DFT results

Formula; Symmetry; Functional; Calculated minimum direct gap minus fundamental gap from GLLB-SC [eV]
Na2ZnGeO4; Pc; GLLB-SC; 0.06